We ran HSE06 + spin-orbit coupling on CuAu-I ordered InGaAs2 (space group P-4m2) and found that its intrinsic carrier conc. (T = 300 K) is 9e+12 cm⁻³, its intrinsic carrier conc. (T = 600 K) is 1.2e+16 cm⁻³ and its intrinsic carrier conc. (T = 900 K) is 1.9e+17 cm⁻³. When cubic Zr$_3$N$_4$ is calculated with HSE06 + spin-orbit coupling, the intrinsic carrier conc. (T = 900 K) is 6.5e+15 cm⁻³. When Ag5(PO4)Se (space group P4/nmm) is calculated with r2SCAN + spin-orbit coupling (remark: The undoped crystal's own electrons and holes change the coefficient by 10 μV/K or more up to 10¹⁸ per cm³ at 600 K and up to 10¹⁹ at 900 K, and the second set's often at heavier doping and lower temperature too. Those values hang on the gap, and on giving electrons and holes the same relaxation time. r2SCAN usually makes a gap too narrow. HSE06 gives these bands a gap of 1.34 eV), the intrinsic carrier conc. (T = 600 K) is 1.4e+17 cm⁻³ and the intrinsic carrier conc. (T = 900 K) is 1.9e+18 cm⁻³. We ran HSE06 + spin-orbit coupling on ZnMg$_2$P$_2$ (space group P3m1) and found that its intrinsic carrier conc. (T = 900 K) is 3.5e+15 cm⁻³.